{"compound": "silver(I) sulfide", "space_group": "#12", "method": "rVV10", "unit-cell volume (Z = 4) [Å³]": 243.4}
{"compound": "TlGa3(BO3)4", "space_group": "#14", "method": "r2SCAN+rVV10", "unit cell volume (40 atoms) [Å³]": 368.0}
{"compound": "La2Pd2Si3Ge", "space_group": "Amm2", "method": "HSE06 hybrid DFT", "volume of the unit cell [Å³]": 316.9, "number of formula units Z": 2}
{"compound": "elemental selenium", "space_group": "#12", "method": "GGA-PBE", "volume of the unit cell (6 atoms) [Å³]": 138.9, "volume per atom [Å³]": 23.15}
{"compound": "AuSn2In", "space_group": "#119", "method": "PET-OMat-S (machine-learned potential)", "volume of the unit cell (Z = 2) [Å³]": 198.8}
{"compound": "CaAgSeBr", "space_group": "#166", "method": "r2SCAN+rVV10", "unit cell volume (hexagonal axes) [Å³]": 631.5, "number of formula units Z": 6}
{"compound": "HfMoN2", "space_group": "#62", "method": "HSE06 hybrid DFT", "cell volume (Z = 4) [Å³]": 171.2}
{"compound": "La2AgAl5", "space_group": "#63", "method": "r2SCAN meta-GGA", "unit cell volume [Å³]": 716.2, "number of atoms in the cell": 32}
{"compound": "SnPbSe2", "space_group": "#129", "method": "PET-OMAD-S (machine-learned potential)", "cell volume (Z = 2) [Å³]": 219.3, "volume per atom [Å³]": 27.41}
{"compound": "SnMo3SiN5", "space_group": "#147", "method": "r2SCAN+rVV10", "unit cell volume [Å³]": 780.0, "number of formula units Z": 6, "volume per atom [Å³]": 13.00}
{"compound": "chalcopyrite copper indium selenide", "method": "AM05", "unit cell volume (16 atoms) [Å³]": 388.6}
{"compound": "YAlO3", "space_group": "R-3c", "method": "GGA-PBE", "unit cell volume (hexagonal axes) [Å³]": 311.9, "number of formula units Z": 6}
{"compound": "antiperovskite Ca3AuN", "method": "r2SCAN meta-GGA", "unit cell volume (Z = 1) [Å³]": 110.9}
{"compound": "CdSe2", "space_group": "#58", "method": "r2SCANh", "conventional cell volume (6 atoms) [Å³]": 152.2}
{"compound": "MnSbTe", "space_group": "#156", "method": "rVV10", "cell volume [Å³]": 76.44, "number of formula units Z": 1, "volume per atom [Å³]": 25.48}
{"compound": "SnGe4SeTe4", "space_group": "#8", "method": "rVV10", "remark": "doubtful: it relaxed to a cell whose proportions differ from the given one's by over 8%", "cell volume [Å³]": 587.4, "number of formula units Z": 2}